We ran DFT-r2SCAN on tetragonal SrPdSnGe₂ in I4mm and found that its ω_p is 5.44 eV, its Fermi velocity v_F (rms) is 8.76 ×10⁵ m/s, its ρλ is 15.3 ×10⁻¹⁶ Ω m², its minimum plasma frequency is 4.37 eV, its largest principal value of ω_p is 5.90 eV and its resistivity–mean free path product along the best axis is 13.6 ×10⁻¹⁶ Ω m².
We ran DFT-r2SCAN on tetragonal MgCuAu₆ in P4/mmm and found that its unscreened plasma energy of the conduction electrons is 7.51 eV, its −Re(ε)/Im(ε) at a wavelength of 633 nm is 3.1, its α_s (opaque sample) is 22 %, its luminous transmittance T_lum for a 10 nm thin film is 54 %, its width of the photon-energy range with hyperbolic dispersion is 0.00 eV and its average imaginary part of the interband relative permittivity (800–2500 nm) is 22.
We ran DFT-r2SCAN on the Mössbauer signal from 155Gd nuclei in orthorhombic KGdF₄ and found that its isomer shift δ at the Gd site referred to a source embedded in SmPd₃ is 0.62 mm/s, its Gd quadrupole coupling constant is -1.87 mm/s, its principal EFG component V_zz at the Gd site is -4.26 ×10²¹ V/m² and its η of the EFG at Gd is 0.79.
We ran DFT-r2SCAN on tetragonal Sr₂CrPd₃As₄ in P-4m2 and found that its worst-axis ρ_0λ is 99.9 ×10⁻¹⁶ Ω m².